Calculated properties

Mn2FeZnN (P4/mmm) / r2SCAN meta-GGA / N(E_F) 0.21 per eV per atom
MoCo2Zn (P4/mmm) / r2SCAN meta-GGA / N(E_F) 0.47 per eV per atom
W3CoB4 (Pmm2) / r2SCAN meta-GGA / N(E_F) 0.34 per eV per atom
Y5Sn13 (Immm) / r2SCAN meta-GGA / N(E_F) 0.37 per eV per atom
Pd6PtGe2 (R-3m) / r2SCAN meta-GGA / N(E_F) 0.41 per eV per atom
La2Al3Si2 (C2/m) / r2SCAN meta-GGA / N(E_F) 0.41 per eV per atom
La4Ge5Si2 (P2/m) / r2SCAN meta-GGA / N(E_F) 0.40 per eV per atom
hcp scandium / r2SCAN meta-GGA / N(E_F) 0.84 per eV per atom
W4Cr2Al3C3 (C2/c) / r2SCAN meta-GGA / N(E_F) 0.40 per eV per atom
Ca3Ir2Zn (R-3c) / r2SCAN meta-GGA / N(E_F) 0.36 per eV per atom
Ca3Mg4 (P6_3/m) / r2SCAN meta-GGA / N(E_F) 0.76 per eV per atom
ScZrAl2 (P4/mmm) / r2SCAN meta-GGA / N(E_F) 0.73 per eV per atom